Computed values

Compound, Symmetry, Method, Energy of adsorption of CO (GGA-RPBE) [eV]
ordered W0.75Mo0.25 (1 1 0), Fm-3m, RPBE, -1.657